## YVB4 [P6/mmm, No. 191]
r²SCAN results
lowest optical phonon at the zone centre (negative if imaginary): 215.0 cm⁻¹
mean linear thermal expansion coefficient at 300 K: 5.658 10⁻⁶/K
thermal expansion coefficient across the c axis at 300 K: 4.784 10⁻⁶/K
thermal expansion coefficient along the c axis at 300 K: 7.407 10⁻⁶/K
mean Grüneisen parameter at 300 K: 1.335
heat capacity at constant pressure at 300 K: 97.44 J/(mol K)

## CaPtBN [P4/nmm, No. 129]
GGA-PBEsol results
lowest optical phonon at the zone centre (negative if imaginary): 108.8 cm⁻¹
mean linear thermal expansion coefficient at 300 K: 9.449 10⁻⁶/K
mean Grüneisen parameter at 300 K: 1.718
heat capacity at constant pressure at 300 K: 81.92 J/(mol K)
entropy at 298.15 K: 94.80 J/(mol K)